At the r²SCAN level, Ca<sub>2</sub>Mg<sub>6</sub>Zn<sub>3</sub> (space group P-62m, no. 189) shows a V<sub>zz</sub>(Ca) of -0.11 ×10²¹ V/m², an EFG asymmetry parameter η at the Ca site of 0.00, a magnitude of C<sub>Q</sub>(Ca) of 0.110 MHz, a highest-frequency Ca NQR line of 0.024 MHz, a V<sub>zz</sub>(Zn) of 1.28 ×10²¹ V/m² and an EFG asymmetry parameter η at the Zn site of 0.46.